Simulation summary

Formula; Symmetry; Functional; Result
FrGdMo2O8; P-3m1; r2SCAN+U; net moment per formula unit 7.00 μB
CaO6SrTi2; Ama2; r2SCAN meta-GGA; magnetic moment 0.00 μB per formula unit
AgNaSe4W; I222; rev-vdW-DF2; total moment μ_tot 0.00 μB per formula unit
NaAgF4; I4/mcm; r2SCAN meta-GGA; magnetic moment per formula unit 0.00 μB